First-principles data

GGA-PBEsol predicts that Y2GeSe (R-3m) has a unit cell volume (hexagonal axes, Z = 3) of 287.9 Å³.
GGA-PBEsol gives YTa3O9 (Pnma) a unit cell volume (52 atoms) of 599.6 Å³ and a volume per atom of 11.53 Å³.
LAK predicts that dolomite-type SrB2SnO6 (R-3) has a unit cell volume (hexagonal axes, 30 atoms) of 362.2 Å³.
GGA-PBEsol predicts that Zn2CdHgTe3Se (Cm) has a unit cell volume of 472.5 Å³ and a number of atoms in the cell of 16.
PBE+D3(BJ) gives HfTe5 (Cmcm) a unit cell volume of 770.9 Å³, a number of atoms in the cell of 24 and a volume per atom of 32.12 Å³.
GGA-PBE gives NiCuSn2 (Pnnm) a unit cell volume (8 atoms) of 146.2 Å³.
PET-OMAD-S (machine-learned potential) predicts that Ni4AgCuSn2 (P4/mmm) has a unit cell volume (8 atoms) of 107.5 Å³.
r²SCAN gives La2AcPo3 (P-3m1) a unit cell volume (6 atoms) of 227.3 Å³ and a volume per atom of 37.89 Å³.
GGA-PBE predicts that fluorite-type BaF2 (remark: doubtful) has a unit cell volume (Z = 4) of 242.8 Å³ and a volume per atom of 20.24 Å³.
GGA-PBEsol predicts that HfTaAl4 (F-43m) has a unit cell volume (Z = 4) of 387.5 Å³ and a volume per atom of 16.15 Å³.
r²SCAN predicts that HfGe2SiO8 (Pm) has a unit cell volume (Z = 1) of 116.5 Å³.
PBE+D3(BJ) gives InB6N7 (Fmm2) a unit cell volume (56 atoms) of 553.7 Å³.
Stillinger-Weber (force field) predicts that Zn5S2SeTe2 (I-4m2) has a unit cell volume of 479.9 Å³, a number of formula units Z of 2 and a volume per atom of 24.00 Å³.
r2SCAN+rVV10 gives AlNbIrTe5 (P21/m) a unit cell volume of 2264 Å³, a number of formula units Z of 10 and a volume per atom of 28.30 Å³.
r²SCAN predicts that La3GaO (Pm-3m) has a unit cell volume (5 atoms) of 125.5 Å³.
r²SCAN gives Nb36CuGa17C18 (P-6m2) a unit cell volume (Z = 1) of 1040 Å³ and a volume per atom of 14.44 Å³.
PET-OMat-S (machine-learned potential) gives Ti2TaWCo8Ni4 (Fmm2) a unit cell volume (64 atoms) of 749.1 Å³.
r²SCAN predicts that Ta3Ni2Pt3 (Immm) has a unit cell volume (Z = 2) of 236.5 Å³.
r2SCAN+D3(BJ) gives Pd7Cd (Fm-3m) a unit cell volume of 482.1 Å³, a number of atoms in the cell of 32 and a volume per atom of 15.06 Å³.
rMS-RPBEl gives Nb3N (P-6m2) a unit cell volume (4 atoms) of 59.47 Å³ and a volume per atom of 14.87 Å³.
r²SCAN gives HfCrSn2 (Pmma) a unit cell volume of 326.7 Å³ and a number of formula units Z of 4.
r2SCAN+rVV10 gives ZrSe2 (P63mc) a unit cell volume (Z = 2) of 156.1 Å³.
PBEsol+D3(BJ) predicts that MgHgSnPbP4 (I-4) has a unit cell volume (16 atoms) of 400.0 Å³.
GGA-PBE gives Zr3TiN4 (Pm-3m) a unit cell volume of 92.33 Å³ and a number of atoms in the cell of 8.